First-principles data

r2SCAN+rVV10 gives GaSiAsS in P3m1 (at 600 K) a lattice thermal conductivity along the a axis of 20 W m-1 K-1, a b-direction phonon thermal conductivity kph of 20 W m-1 K-1 and a κL along c of 1.2 W m-1 K-1.
r2SCAN+U predicts that BiFeSbO6 in P312 (at 600 K) (remark: metallic, and in good metals electrons carry most of the heat; the lattice part leaves out scattering by electrons, so may be too high) has a lattice thermal conductivity of 2.6 W m-1 K-1, a κ_lat without phonon-isotope scattering of 2.6 W m-1 K-1, a phonon thermal conductivity κph in grains of size 100 nm of 2.2 W m-1 K-1, a thermal diffusivity of the lattice of 0.85 mm²/s, an isochoric volumetric heat capacity of 3.10 MJ/(m³ K) and an anharmonic linewidth/frequency (heat-capacity-weighted, %) of 4.3.
DFT (r2SCAN) gives Zr2Ni2InBi in I-42d (at 600 K) a lattice thermal conductivity of 4.9 W m-1 K-1, a κ_lat without phonon-isotope scattering of 4.9 W m-1 K-1, a phonon thermal conductivity κph in grains of size 100 nm of 3.5 W m-1 K-1, a thermal diffusivity of the lattice of 2.3 mm²/s, an isochoric volumetric heat capacity of 2.08 MJ/(m³ K) and an anharmonic linewidth/frequency (heat-capacity-weighted, %) of 1.4.
r2SCAN+U gives Ca5FeO6 in C2/m, no. 12 (at a temperature of 300 K) a lattice thermal conductivity along the a axis of 7.0 W m-1 K-1, a b-direction phonon thermal conductivity kph of 6.0 W m-1 K-1 and a κL along c of 6.7 W m-1 K-1.
DFT (r2SCAN) predicts that CuCrSnS4 in Imma, no. 74 (at a temperature of 300 K) has a lattice thermal conductivity of 8.5 W m-1 K-1, a κ_lat without phonon-isotope scattering of 8.6 W m-1 K-1, a phonon thermal conductivity κph in grains of size 100 nm of 3.5 W m-1 K-1, a thermal diffusivity of the lattice of 4.3 mm²/s, an isochoric volumetric heat capacity of 1.97 MJ/(m³ K) and an anharmonic linewidth/frequency (heat-capacity-weighted, %) of 1.4.
DFT (r2SCAN) predicts that BaZn(SeO3)2 in P21/c, no. 14 (at a temperature of 300 K) has a lattice thermal conductivity along the a axis of 0.82 W m-1 K-1, a b-direction phonon thermal conductivity kph of 0.50 W m-1 K-1 and a κL along c of 0.76 W m-1 K-1.
DFT (r2SCAN) gives RbScO2 in R-3m, no. 166 (at a temperature of 300 K) a lattice thermal conductivity along the a axis of 9.9 W m-1 K-1, a b-direction phonon thermal conductivity kph of 9.9 W m-1 K-1 and a κL along c of 6.1 W m-1 K-1.
r2SCAN+U predicts that NaDyNiWO6 in P21, no. 4 (at a temperature of 300 K) has a lattice thermal conductivity along the a axis of 4.7 W m-1 K-1, a b-direction phonon thermal conductivity kph of 4.5 W m-1 K-1 and a κL along c of 3.7 W m-1 K-1.
r2SCAN+U gives Mn6SbO12 in R-3, no. 148 (at a temperature of 300 K) (remark: metallic, and in good metals electrons carry most of the heat; the lattice part leaves out scattering by electrons, so may be too high) a lattice thermal conductivity of 2.9 W m-1 K-1, a κ_lat without phonon-isotope scattering of 2.9 W m-1 K-1, a phonon thermal conductivity κph in grains of size 100 nm of 2.4 W m-1 K-1, a thermal diffusivity of the lattice of 0.98 mm²/s, an isochoric volumetric heat capacity of 3.02 MJ/(m³ K) and an anharmonic linewidth/frequency (heat-capacity-weighted, %) of 2.9.
DFT (r2SCAN) predicts that SrAl2GeO6 in C2/c, no. 15 (at a temperature of 600 K) has a lattice thermal conductivity along the a axis of 1.6 W m-1 K-1, a b-direction phonon thermal conductivity kph of 1.4 W m-1 K-1 and a κL along c of 2.3 W m-1 K-1.
r2SCAN+rVV10 predicts that K2SiAs2 in Ibam (at 300 K) has a lattice thermal conductivity along the a axis of 1.3 W m-1 K-1, a b-direction phonon thermal conductivity kph of 0.98 W m-1 K-1 and a κL along c of 3.0 W m-1 K-1.
DFT (r2SCAN) predicts that GaAl2CrS6 in C2/c, no. 15 (at a temperature of 600 K) has a lattice thermal conductivity along the a axis of 2.0 W m-1 K-1, a b-direction phonon thermal conductivity kph of 2.2 W m-1 K-1 and a κL along c of 2.9 W m-1 K-1.